First-principles data

CrMoN4 [Pmmn] by DFT-r2SCAN → unit cell volume (Z = 2) 103.6 Å³, volume per atom 8.630 Å³
AuAg2Ga2 [Aea2] by DFT-PBEsol → unit cell volume 353.7 Å³, number of formula units Z 4
GaAlSb2 [P-4m2] by DFT-PBEsol → unit cell volume 118.6 Å³, number of atoms in the cell 4
potassium iodate (KIO3) [R3c] by DFT-r2SCAN → volume of the conventional unit cell (hexagonal axes) 533.4 Å³, number of formula units Z 6
Rb2BeGeO4 [I-4] by DFT-r2SCAN → unit cell volume 228.3 Å³, number of atoms in the cell 16
YInN2 [P4/mmm] by DFT-PBE → unit cell volume 56.15 Å³, number of atoms in the cell 4
BaNiCrS3 [Cmcm] by DFT-r2SCAN → unit-cell volume 478.8 Å³, number of formula units Z 4
BaSrHfSnO6 [F-43m] by MACE-MPA-0 (machine-learned potential) → unit cell volume (Z = 4) 573.5 Å³, volume per atom 14.34 Å³
SbB4As3O16 [P-4] by DFT-r2SCAN → unit cell volume (Z = 1) 283.9 Å³
Ta2Ru3Al [P4/mmm] by DFT-PBEsol → volume of the conventional unit cell (Z = 1) 88.41 Å³
Ta2V3O12 [Pbcn] by DFT-r2SCAN → unit cell volume 1103 Å³, number of formula units Z 4
Ti3AsO2 [P-3m1] by DFT-PBEsol → unit cell volume 69.88 Å³, number of atoms in the cell 6
Li2V6O13 [C2/m] by DFT-r2SCAN → cell volume V 460.7 Å³, number of formula units Z 2
CdZn3Te3S [Amm2] by DFT-PBEsol → volume of the unit cell 432.4 Å³, number of atoms in the cell 16
Ba2Ag [I4/mmm] by BLYP (remark: doubtful: it relaxed to a cell whose proportions differ from the given one's by over 8%) → unit-cell volume 255.6 Å³, number of atoms in the cell 6
Cs3YV2O8 [P-3m1] by r²SCAN+rVV10 → unit-cell volume (Z = 1) 262.5 Å³